## IrC6N6H3 (space group P-31m)
PET-OMat-S (machine-learned potential) results
energy of formation: 0.1 eV per atom

## ScCoAl (space group Cmcm)
r²SCAN results
energy of formation: -0.5 eV per atom

## La3AuO (space group Cmcm)
r2SCAN+rVV10 results
energy of formation: -1.6 eV per atom

## NaGaTe2 (space group I4/mcm)
r2SCAN+rVV10 results
energy of formation: -0.7 eV per atom

## LuFe2O4 (space group R-3m)
HSE results
energy of formation: -2.4 eV per atom

## Sn3C2Si3 (space group P3m1)
AM05 results
energy of formation: 0.2 eV per atom

## CsNa2CeBr6 (space group R3)
r2SCAN+U results
energy of formation: -2.0 eV per atom

## Rh3CuGa2 (space group P-3m1)
r²SCAN results
energy of formation: -0.6 eV per atom

## SrYAgS3 (space group Pnma)
r²SCAN results
energy of formation: -1.9 eV per atom

## YbHfRh2 (space group P4/mmm)
r²SCAN results
energy of formation: -0.9 eV per atom

## Hf2ZrZn (space group P4mm)
r²SCAN results
energy of formation: -0.1 eV per atom

## Mg2YSiGe (space group Cmmm), m/n superlattice, m = 1, n = 1
r²SCAN results
energy of formation: -0.5 eV per atom